## Rb5AuI4 (I4/mmm, No. 139)
r2SCAN+rVV10 results
atomic volume: 47 Å3/atom

## WAs (I41md, No. 109)
DFT (r2SCAN) results
atomic volume: 16 Å3/atom